Computed values

Within r²SCAN+rVV10, a (10-1)-oriented monoclinic As2InSe6 surface (#15) is found to have a surface energy of 0.18 J/m².
Within r2SCAN meta-GGA, GaAl2As3 (Imm2) is found to have a volume of 22.8 A^3/atom.